Crystal; Space group; Functional; Remark; Total spin moment [μB per formula unit]
CuRh; P4/mmm, no. 123; DFT-LDA; -; 0.00
YCuAsO; P4/nmm; r2SCAN meta-GGA; -; 0.00
Sc₄Ge₃; I4̄3d, no. 220; r2SCAN+rVV10; -; 0.00
Ti6Rh5Pt; Immm; r2SCAN meta-GGA; -; 0.00
MnCr₄V₃; P4/mmm, no. 123; r2SCAN meta-GGA; -; 1.31
MoCs₂Cl₅; P4/mmm, no. 123; SCAN; not the ground state; 3.00
SnRuMnTi; F4̄3m, no. 216; r2SCAN meta-GGA; "doubtful; another spin order may be lower"; 2.03
Sn₂BeMgAs₄; I4̄, no. 82; r2SCAN+rVV10; -; 0.00
Zn₃Sc₇B₁₀; Amm2, no. 38; r2SCAN meta-GGA; -; 0.00
GdScO2; R-3m; DFT (PBEsol); other calculations of this phase find no net moment; 7.0
Fe₃VZr₂; R3̄m, no. 166; r2SCAN+rVV10; doubtful; 3.86
Ni₂Co₂Pt₄Mn; Immm, no. 71; r2SCAN+rVV10; another spin order may be lower; 10.21
berdesinskiite (V₂TiO₅); -; r2SCAN meta-GGA; -; 0.00
Cu₂Co₃Ti₂; R3m, no. 160; r2SCAN meta-GGA; another spin order may be lower; 4.99
Ni₄PdPtMn₂; Pmm2, no. 25; DFT-LDA; another spin order may be lower; 9.36
RuAgF₆; R3̄, no. 148; DFT (PBE); -; 0.00
BiLaO₂Se; Cmcm, no. 63; r2SCAN meta-GGA; -; 0.00
Pt₂MnTi; I4/mmm, no. 139; AM05; other calculations of this phase find no net moment; 3.48
SnIn₂ZnN₄; I4̄2m, no. 121; r2SCAN meta-GGA; -; 0.00
LaY2Sb2; P4/mbm; r2SCAN+rVV10; -; 0.00
PbBa₂B₆O₁₂; R3̄c, no. 167; r2SCAN+rVV10; -; 0.00
MnCo4Fe4; I4/mmm; HSE06 hybrid DFT; another spin order may be lower; 24.28
Zr₅SrO₁₁; Cmcm, no. 63; r2SCAN meta-GGA; -; 0.00
Sn₂Cs₃I₂Br₅; I4/mmm, no. 139; r2SCAN+rVV10; -; 0.00